Computed values

[r2SCAN+rVV10] Sc2Ni (Fd-3m, #227): median-to-maximum ratio of the plasma frequencies along the three principal axes = 1, α_sol (flat surface) = 45 %, visible light transmittance of a film 10 nm thick = 21 %, plasmonic quality factor −ε1/ε2 at 633 nm = 0.00, optical reflectivity at a wavelength of 633 nm = 50 %, 633 nm reflectivity contrast between light polarizations = 0 points